Computed values

At the PET-OMat-S (machine-learned potential) level, Ga3AlP2As2 (space group Cm) shows a unit cell volume of 356.1 Å³, a number of formula units Z of 2 and a volume per atom of 22.26 Å³.

According to r²SCAN+U+rVV10, monoclinic Br₅FeKTl (space group C2/c, #15) has a unit cell volume (Z = 4) of 1092 Å³.

At the SevenNet-l3i5 (machine-learned potential) level, YZr3 (space group P63/mmc) shows a unit cell volume of 204.6 Å³ and a number of atoms in the cell of 8.

At the PBE+U level, AgCoGe2O6 (space group C2/c) shows a unit cell volume of 497.2 Å³ and a number of atoms in the cell of 40.

At the r2SCAN level, tetragonal tungsten disilicide (space group I4/mmm, #139) shows a unit cell volume (6 atoms) of 80.58 Å³.

At the LDA level, orthorhombic BeHfMoSi (space group Amm2, #38) shows a unit cell volume of 109.5 Å³ and a number of formula units Z of 2.

According to PET-OMAD-S (machine-learned potential), orthorhombic AgCu₃Ta₆ (space group Amm2, #38) has a unit cell volume of 316.1 Å³ and a number of formula units Z of 2.

At the r²SCAN+D4 level, Ag2Se (space group P-3m1) shows a unit cell volume (Z = 4) of 251.8 Å³.

According to HSE06, trigonal MoW₅ (space group P3̄m1, #164) has a unit cell volume of 94.61 Å³ and a number of formula units Z of 1.

According to r²SCAN+rVV10, alpha-molybdenum ditelluride has a unit cell volume (6 atoms) of 154.1 Å³.

At the PBEsol level, zincblende gallium nitride shows a unit cell volume (Z = 4) of 90.91 Å³.

At the PBEsol level, Cr8MgGa (space group P-1) shows a unit cell volume of 119.1 Å³, a number of formula units Z of 1 and a volume per atom of 11.91 Å³.

At the r2SCAN level, MgTi2O5 (space group Cmcm) shows a unit cell volume of 419.3 Å³ and a number of atoms in the cell of 32.

According to r2SCAN, tetragonal Rh₆SbTa (space group P4/mmm, #123) has a unit cell volume of 118.3 Å³, a number of atoms in the cell of 8 and a volume per atom of 14.79 Å³.

At the PBEsol level, cubic Al₃Sn (space group Pm3̄n, #223) shows a unit cell volume of 156.5 Å³, a number of atoms in the cell of 8 and a volume per atom of 19.56 Å³.

At the PBEsol level, wurtzite magnesium telluride (space group P6₃mc, #186) shows a unit cell volume (4 atoms) of 133.6 Å³.

According to r²SCANh, orthorhombic cesium triborate (CsB₃O₅) (space group P2₁2₁2₁, #19) has a unit cell volume (36 atoms) of 489.6 Å³.

According to PET-MAD-S 1.6+D3(BJ) (machine-learned potential), In4GeSb2S (space group I-42m) has a unit cell volume of 491.8 Å³ and a number of atoms in the cell of 16.

At the PET-MAD-S 1.6 (machine-learned potential) level, Ge3N2 (space group R3m) shows a unit cell volume (hexagonal axes) of 209.9 Å³ and a number of atoms in the cell of 15.

According to PET-MAD-S 1.6 (machine-learned potential), monoclinic PbPd₈Sn₃ (space group Pm, #6) has a unit cell volume of 205.8 Å³ and a number of formula units Z of 1.

At the r2SCAN level, Sn5Si3 (space group Cm) shows a unit cell volume of 464.9 Å³, a number of atoms in the cell of 16 and a volume per atom of 29.05 Å³.

According to HSE06, monoclinic Al₂HgSe₂Te₂ (space group C2, #5) has a unit cell volume of 413.6 Å³, a number of atoms in the cell of 14 and a volume per atom of 29.54 Å³.

According to rev-vdW-DF2, tetragonal Au₃Ta₅ (space group P4/mmm, #123) has a unit cell volume of 140.0 Å³ and a number of formula units Z of 1.

According to r2SCAN, GdRuO3 (space group Pnma) has a unit cell volume (20 atoms) of 234.2 Å³ and a volume per atom of 11.71 Å³.

At the r2SCAN level, Sc2Mn3Sn (space group C2/m) shows a unit cell volume of 222.4 Å³ and a number of formula units Z of 2.

At the PBEsol level, beta-zinc pyrovanadate shows a unit cell volume of 264.0 Å³, a number of atoms in the cell of 22 and a volume per atom of 12.00 Å³.

According to r²SCAN+D4, ZrCl3 (space group R-3c) has a unit cell volume (hexagonal axes, Z = 6) of 681.1 Å³.

At the r2SCAN level, MnNb2O6 (space group Pbcn) shows a unit cell volume (36 atoms) of 420.8 Å³.

At the r²SCAN+D3(BJ) level, 4H-tin disulfide shows a unit cell volume (Z = 2) of 137.9 Å³.

At the r2SCAN level, monoclinic F₆K₃Na (space group C2/c, #15) shows a unit cell volume of 744.4 Å³ and a number of atoms in the cell of 40.

According to HSE06, tetragonal bismuth oxyiodide (space group P4/nmm, #129) has a unit cell volume of 159.5 Å³ and a number of formula units Z of 2.

At the r²SCAN+rVV10 level, NiAs-type titanium arsenide (space group P6₃/mmc, #194) shows a unit cell volume of 69.84 Å³, a number of atoms in the cell of 4 and a volume per atom of 17.46 Å³.